{"formula": "4H-carborundum", "sg": "P6_3mc, no. 186", "case": "Si-site vacancy adjacent to Mg substituting for Si (VSi–MgSi)", "xc": "HSE06 hybrid DFT", "remark": "Mg_Si–v_Si can rearrange into a lower defect; shallow levels aren't counted", "max. stable charge state [e]": 1}
{"formula": "SiB6", "sg": "Pm-3m", "xc": "r2SCAN meta-GGA", "softest optical mode frequency at q = 0 (negative if unstable) [1/cm]": -268.8}
{"formula": "Co1 In1 Ni1 Ti1", "sg": "F-43m, no. 216", "xc": "r2SCAN meta-GGA", "nearest-neighbour bond length d(Co–In) [Å]": 2.64, "nearest-neighbour bond length d(Ti–Co) [Å]": 2.64, "nearest-neighbour bond length d(Ti–Ni) [Å]": 2.64}
{"formula": "monoclinic niobium(IV) telluride", "sg": "C2/m, no. 12", "xc": "r²SCAN+rVV10", "elastic tensor component C11 [GPa]": 51.8, "elastic tensor component C12 [GPa]": 27.1, "elastic tensor component C13 [GPa]": 22.0, "elastic tensor component C22 [GPa]": 101, "elastic tensor component C23 [GPa]": 23.8, "elastic tensor component C33 [GPa]": 107}
{"formula": "La8RuAg2", "sg": "C2/m", "xc": "r2SCAN meta-GGA", "intensity reflection coefficient at 450 nm [%]": 57, "intensity reflection coefficient at 550 nm [%]": 62, "intensity reflection coefficient at 633 nm [%]": 63, "intensity reflection coefficient at 650 nm [%]": 63}
{"formula": "Mg5 Ni1", "sg": "P4/mmm, no. 123", "xc": "MS-B86bl", "near-Fermi-level density of states (DOS, window half-width ≈ 0.2 eV) [states/eV per atom]": 0.450}
{"formula": "F6 Mg1 Te1", "sg": "R-3, no. 148", "xc": "r²SCAN + spin-orbit coupling", "valence-band spin splitting [meV]": 0.00, "valence-band linear Rashba/Dresselhaus spin-splitting coefficient [eV Å]": 0.00, "spin splitting ΔCB [meV]": 0.00, "k-linear conduction-band spin-splitting coefficient [eV Å]": 0.00}
{"formula": "Cd1 Mg2 Ti1", "sg": "P4/mmm, no. 123", "xc": "AM05", "remark": "not the ground state; doubtful", "volume per atom [Å3/atom]": 19}